cubic BiNaTe2 in Fd-3m; r2SCAN meta-GGA; unit cell volume (64 atoms): 2102 Å³
Cd3ZnSe4 in P-43m; optB86b-vdW; volume of the conventional unit cell: 219.1 Å³; number of formula units Z: 1